* titanium gallium nitride (Ti4GaN2) (space group Cmcm, no. 63): r2SCAN meta-GGA conventional cell volume 345.8 Å³, number of atoms in the cell 28, volume per atom 12.35 Å³